First-principles data

* orthorhombic Al6Co5 (Immm, orthorhombic): r²SCAN unit-cell volume (Z = 2) 267.3 Å³
* orthorhombic SiGeO4 (Pnc2, orthorhombic): rigid-ion Morse (force field) unit-cell volume 109.1 Å³, number of formula units Z 2
* C2H6Cl5TaSe (Cmc21): r²SCAN+rVV10 unit-cell volume (Z = 4) 1018 Å³
* CaSnTe2 (C2/c): r²SCAN+rVV10 unit-cell volume (Z = 8) 1030 Å³
* tetragonal CoRhFe2 (P4/mmm, tetragonal): GGA-PBEsol unit-cell volume 48.42 Å³, number of atoms in the cell 4, volume per atom 12.10 Å³
* 1T-TaTe2 (P-3m1): sX-LDA unit-cell volume (Z = 1) 77.05 Å³
* AgCd2AlS4 (Ama2): HSE unit-cell volume 753.0 Å³, number of formula units Z 4
* cubic aluminum phosphide: GGA-PBE unit-cell volume 166.9 Å³, number of formula units Z 4
* Ca3RhCu (P21/m): r²SCAN unit-cell volume (Z = 2) 246.9 Å³, volume per atom 24.69 Å³
* trigonal In2YN3 (P-3m1, trigonal): LDA unit-cell volume 76.95 Å³, number of formula units Z 1
* monoclinic Al6Pt3NiRu2 (Cm, monoclinic): PET-OMat-S (machine-learned potential) unit-cell volume (Z = 2) 331.5 Å³, volume per atom 13.81 Å³
* rock salt yttrium monotelluride (Fm-3m, cubic): PET-OMat-S (machine-learned potential) unit-cell volume 234.5 Å³, number of formula units Z 4
* monoclinic NH4LuP2O7 (P21/c, monoclinic): r²SCAN unit-cell volume (60 atoms) 695.4 Å³
* rhombohedral MgSi2 (R-3m, rhombohedral): r²SCAN unit-cell volume (hexagonal axes) 172.4 Å³, number of atoms in the cell 9
* orthorhombic TaAl2O5 (Pnnm, orthorhombic): r²SCAN unit-cell volume 389.4 Å³, number of formula units Z 4, volume per atom 12.17 Å³
* tetragonal Nb4Ta3Hf (I41/amd, tetragonal): r²SCAN unit-cell volume 590.9 Å³, number of atoms in the cell 32, volume per atom 18.46 Å³